Simulation summary

Hf2Ru (P4/mmm), on the lattice of Ta2Ru | HSE06 | min. optical phonon freq. at Γ (imag. as negative) 76.41 cm^-1
Zr2RhIn (P4/mmm) | r2SCAN | small-sphere absorption in water over the 400–700 nm range 13 μm²/μm³ | small-sphere absorption in water over the 700–1350 nm range 5.0 μm²/μm³
EuAl2Si2O8 (P-3) | r2SCAN | electron mass m* in the basal (ab) plane 0.46 m0 | me* along c 0.50 m0
GaAl4Sb2N3 (C2) | PET-OMAD-S (machine-learned potential) | min. optical phonon freq. at Γ (imag. as negative) -76.31 cm^-1